Computed values

monoclinic AgAlTeSe [Cc, No. 9] / r²SCAN+rVV10 and r²SCAN / Raman shift Δν̃ of the most intense peak 157 cm^-1 / strongest Raman peak area as % of total spectral area 33 / Raman efficiency (strongest line) 1100 ×10⁻⁹ per cm per sr / Raman scattering efficiency integrated over the whole spectrum 3200 ×10⁻⁹ per cm per sr / Tr(ε∞)/3 6.92
GeSi7O16 [P3121] / r2SCAN / Raman shift Δν̃ of the most intense peak 458 cm^-1 / strongest Raman peak area as % of total spectral area 48 / Raman efficiency (strongest line) 49 ×10⁻⁹ per cm per sr / Raman scattering efficiency integrated over the whole spectrum 100 ×10⁻⁹ per cm per sr / Tr(ε∞)/3 2.44
orthorhombic Cd2ZnS3 [Imm2, No. 44] / r2SCAN / Raman shift Δν̃ of the most intense peak 296 cm^-1 / strongest Raman peak area as % of total spectral area 20 / Raman efficiency (strongest line) 66 ×10⁻⁹ per cm per sr / Raman scattering efficiency integrated over the whole spectrum 320 ×10⁻⁹ per cm per sr / Tr(ε∞)/3 5.51
trigonal CaPtTeO6 [P312, No. 149] / r2SCAN / Raman shift Δν̃ of the most intense peak 678 cm^-1 / strongest Raman peak area as % of total spectral area 62 / Raman efficiency (strongest line) 590 ×10⁻⁹ per cm per sr / Raman scattering efficiency integrated over the whole spectrum 960 ×10⁻⁹ per cm per sr / Tr(ε∞)/3 4.25
sulvanite-type Cu3TaS4 / r2SCAN / Raman shift Δν̃ of the most intense peak 420 cm^-1 / strongest Raman peak area as % of total spectral area 47 / Raman efficiency (strongest line) 1300 ×10⁻⁹ per cm per sr / Raman scattering efficiency integrated over the whole spectrum 2800 ×10⁻⁹ per cm per sr / Tr(ε∞)/3 5.81
monoclinic SrLaMgTaO6 [Pc, No. 7] / r2SCAN / Raman shift Δν̃ of the most intense peak 783 cm^-1 / strongest Raman peak area as % of total spectral area 17 / Raman efficiency (strongest line) 93 ×10⁻⁹ per cm per sr / Raman scattering efficiency integrated over the whole spectrum 550 ×10⁻⁹ per cm per sr / Tr(ε∞)/3 4.17
monoclinic Ca5NbN5 [Cm, No. 8] / r2SCAN / Raman shift Δν̃ of the most intense peak 465 cm^-1 / strongest Raman peak area as % of total spectral area 15 / Raman efficiency (strongest line) 1300 ×10⁻⁹ per cm per sr / Raman scattering efficiency integrated over the whole spectrum 9100 ×10⁻⁹ per cm per sr / Tr(ε∞)/3 5.81
cubic MgS [F-43m, No. 216] / r2SCAN / Raman shift Δν̃ of the most intense peak 336 cm^-1 / strongest Raman peak area as % of total spectral area 100 / Raman efficiency (strongest line) 21 ×10⁻⁹ per cm per sr / Raman scattering efficiency integrated over the whole spectrum 21 ×10⁻⁹ per cm per sr / Tr(ε∞)/3 3.76 [experiment: MgS (rock-salt, Fm-3m): electronic permittivity 5.11]